Computed values

Compound  Space group  Theory  Result
MoTi2  C2/m  DFT (r2SCAN)  cell volume (12 atoms) 196.0 Å³
S3Sn5Te2  Immm  DFT-LDA  cell volume 520.4 Å³; number of formula units Z 2; volume per atom 26.02 Å³
Ca2GeO10Si3  P-1  DFT (r2SCAN)  cell volume (16 atoms) 166.8 Å³; volume per atom 10.43 Å³
Al5Nb3  Pmmm  MACE-MPA-0 (machine-learned potential)  cell volume 131.2 Å³; number of formula units Z 1; volume per atom 16.40 Å³
aluminum orthophosphate (AlPO4)  I-4  DFT (r2SCAN)  cell volume 184.4 Å³; number of atoms in the cell 12
Ga2Al3P2As3  R3m  MACE-MPA-0+D3(BJ) (machine-learned potential)  cell volume (hexagonal axes, 30 atoms) 651.3 Å³
In2AlGaN4  P3m1  SevenNet-l3i5 (machine-learned potential)  cell volume 108.7 Å³; number of atoms in the cell 8; volume per atom 13.59 Å³
Ag2BeSe4Si  I-4  DFT (r2SCAN)  cell volume (16 atoms) 358.3 Å³